Task: estimate the r2SCAN meta-GGA result for a (100) slab of Tl2Nb4O11 (P21/m) (against: water).
Answer: E_vac − E_VBM (semilocal DFT) 5.91 eV and surface electron affinity χ from a semilocal functional 3.22 eV

Q: What does r2SCAN meta-GGA give for Y6SiSe5 (C2/m)?
A: The bulk modulus is 78 GPa.

Q: What does r2SCAN meta-GGA give for BaB2O3(OH)2 (P2/c)?
A: The electron occupation of the 5p subshell per barium atom is 5.9, the normalized first moment of the occupied Ba 5p projected density of states about the VBM is -10.85 eV, the electron occupation of the 1s subshell per hydrogen atom is 0.4, the normalized first moment of the occupied H 1s projected density of states about the VBM is -6.98 eV, the electron occupation of the 2p subshell per boron atom is 1.1 and the normalized first moment of the occupied B 2p projected density of states about the VBM is -5.83 eV.

Task: estimate the r2SCAN meta-GGA result for a (100) slab of Pd3Ge (Pnma).
Answer: workfunction 4.81 eV

Q: What does HSE06 hybrid DFT give for PbMnPuO6 (P-31c)?
A: The calculated band gap is 1.93 eV.

Q: What does r2SCAN meta-GGA give for Ho8CoGa3 (P63mc)?
A: The electron occupation of the 5d subshell per holmium atom is 2.1, the holmium 5d band centre (filled states only, Fermi level at zero) is -1.71 eV, the electron occupation of the 3d subshell per cobalt atom is 7.9, the cobalt 3d band centre (filled states only, Fermi level at zero) is -1.69 eV, the electron occupation of the 4s subshell per gallium atom is 1.2 and the gallium 4s band centre (filled states only, Fermi level at zero) is -6.48 eV.

Q: What does r2SCAN meta-GGA give for a (01-1) slab of Ga3OCl5 (P-1)?
A: The γ_surf is 0.07 J m⁻².

Task: estimate the r2SCAN meta-GGA result for a (101) slab of HoOs2Si2 (I4/mmm) (a half layer of Ho termination above Os).
Answer: vertical relaxation of surface holmium (negative towards the centre of the slab) -0.36 Å

Task: estimate the r2SCAN0 result for n = 2 Ruddlesden–Popper Sr3Ti2O7.
Answer: calculated band gap 4.57 eV
Measurements on it find a band gap of 3.2 eV (layered perovskite).

Q: What does r2SCAN and r2SCAN+rVV10 give for CdC2O4·3H2O (P-1)?
A: The high-frequency dielectric constant is 2.51, the phonon contribution to the static permittivity is 2.44, the refraction index is 1.58, the birefringence Δn is 0.048, the below-gap reflectance is 0.051 and the αe is 11.9 Å³ per formula unit.

Task: estimate the r2SCAN meta-GGA result for Nb5Ga3 (I4/mcm).
Answer: dω/dP of the highest-frequency phonon 2.8 cm-1/GPa, mode gamma of the highest-energy phonon 1.64, minimum mode Grüneisen parameter γ_min (ω ≥ 50 cm-1) 1.0 and volumetric elastic modulus 176 GPa

Task: estimate the HSE06 hybrid DFT result for Ga2BiSbO8 (Cmmm).
Answer: calculated minimum direct band gap 1.632 eV

Task: estimate the r2SCAN meta-GGA result for a ScIn3/6H-SiC (000-1) stack.
Answer: interfacial energy σ 1.15 J m⁻²

Q: What does r2SCAN meta-GGA give for FeCoRh2 (P4/mmm)?
A: The imaginary part of the dielectric constant due to interband transitions at 3 eV is 22 and the imaginary part of the dielectric constant due to interband transitions at 5 eV is 5.7.

Q: What does rev-vdW-DF2 give for PdSe2F2 (P-1)?
A: The atomic volume is 19.2 Å^3/atom.

Q: What does r2SCAN with HSE06 band edges give for N incorporated on the O sublattice (N_O) in BaPdTeO6 (P312)?
A: The emission bandwidth at 300 K for hole capture by a center of charge -1 is 0.52 eV.

Task: estimate the r2SCAN meta-GGA result for Th2Se3 (thorium sesquiselenide) (Pnma).
Answer: formation energy per atom -1.96 eV/atom
In experiments on Th2Se3 (Pnma), the formation enthalpy is -936 kJ/mol (298 K, static bomb calorimetry).

Q: What does r2SCAN meta-GGA give for K2Al2Sb2O7 (P-3m1)?
A: The elastic constant C11 is 150 GPa, the elastic constant C12 is 58.9 GPa, the elastic constant C13 is 14.8 GPa, the elastic constant C33 is 59.2 GPa, the elastic constant C44 is 12.6 GPa and the elastic constant C14 is -1.7 GPa.

Task: estimate the PET-MAD-S 1.6 (machine-learned potential) result for TaVMoRu (P4mm) (+1% equibiaxial strain in (100)) (remark: without LO-TO splitting).
Answer: top zone-centre optical mode 273 cm⁻¹

Task: estimate the r2SCAN meta-GGA result for a dilute Te dopant in tetragonal dimolybdenum nitride (remark: it replaces Mo).
Answer: dissolution energy at saturation 3.89 eV and volume change ΔV 11.3 Å³ per solute atom

Q: What does r2SCAN meta-GGA give for Ti2NbCo (P4/mmm)?
A: The atomic volume is 15.5 Å^3/atom.

Task: estimate the HSE06 hybrid DFT result for K3Na2LiTeO6 (Cc).
Answer: high-frequency dielectric constant 2.70, refraction index 1.64, birefringence Δn 0.028, below-gap reflectance 0.059 and αe 16.0 Å³ per formula unit

Task: estimate the r2SCAN meta-GGA result for BaSb (P-6m2).
Answer: lattice parameter a 5.459 Å, cell parameter along the c axis 6.779 Å, theoretical density 4.918 g/cm3 and mean NN distance 3.282 Å

Task: estimate the r2SCAN with spin–orbit coupling result for NbIrSn (F-43m) (remark: The undoped crystal's own electrons and holes change the coefficient by 10 μV/K or more up to 10¹⁸ per cm³ at 600 K and up to 10¹⁹ at 900 K, and the second set's often at heavier doping and lower temperature too. Those values, of which some even have their sign reversed, hang on the gap, and on giving electrons and holes the same relaxation time. HSE06 gives these bands a gap of 1.24 eV).
Answer: S (undoped, τ ∝ 1/DOS, 600 K) -686 μV K⁻¹ and S (undoped, τ ∝ 1/DOS, 900 K) -464 μV K⁻¹

Q: What does DFT-LDA give for a 2D slab of NiSe (nickel selenide) (R-3m) (3-layer stack)?
A: The cleaving energy is 0.49 J m⁻².

Q: What does r2SCAN+rVV10 give for Hg3Sb2O2F12 (R-3m)?
A: The theoretical density is 5.44 g/cm3, the formation energy with respect to competing phases is 10 meV atom⁻¹ and the cohesive energy Ec is 3.24 eV/atom.

Task: estimate the r2SCAN meta-GGA result for LiSmCu2P2 (P-3m1).
Answer: EPC constant λ 0.12, percentage of the electron-phonon coupling constant λ from the three lowest branches 25 %, critical temperature for superconductivity with the 4f electrons treated as nonmagnetic 0.00 K, SC transition temperature including gap anisotropy in the absence of 4f moments 0.00 K, γ (with electron-phonon mass enhancement) 0.98 mJ/(K² mol of formula units) and spin-summed Fermi-level DOS 0.06 per eV per atom

Q: What does r2SCAN meta-GGA give for the O–O complex (O_i–O_i) in bixbyite indium oxide (Ia-3)?
A: The Eb (> 0 is attractive) for (O_i–O_i)^+2 from O_i^+1 + O_i^+1 is 0.08 eV, the Eb (> 0 is attractive) for (O_i–O_i)^+1 from O_i^0 + O_i^+1 is 0.43 eV, the Eb (> 0 is attractive) for (O_i–O_i)^0 from O_i^0 + O_i^0 is 0.17 eV and the Eb (> 0 is attractive) for (O_i–O_i)^-2 from O_i^-2 + O_i^0 is 0.33 eV.

Q: What does r2SCAN meta-GGA give for BaPdRuO6 (P312)?
A: The calculated full band gap of the gapped spin channel is 1.10 eV.

Q: What does r2SCAN meta-GGA give for ScMnC2 (P4/nmm) (remark: doubtful)?
A: The stiffness matrix element C11 is 263.9 GPa, the stiffness matrix element C12 is 128.3 GPa, the stiffness matrix element C13 is 82.64 GPa, the stiffness matrix element C33 is 454.3 GPa and the stiffness matrix element C44 is -90.17 GPa.

Task: estimate the r2SCAN meta-GGA result for Na2Mn2OSe2 (I4/mmm).
Answer: formation energy per atom -1.39 eV/atom

Task: estimate the HSE06 with spin–orbit coupling result for conduction-band electrons in SrNbO2N (strontium niobium oxynitride) (Ima2).
Answer: 900 K Seebeck coefficient when doped to 1e+18 carriers per cubic centimeter -610 μV K⁻¹, 900 K Seebeck coefficient when doped to 1e+19 carriers per cubic centimeter -414 μV K⁻¹, 900 K Seebeck coefficient when doped to 1e+20 carriers per cubic centimeter -222 μV K⁻¹ and 900 K Seebeck coefficient when doped to 1e+21 carriers per cubic centimeter -86 μV K⁻¹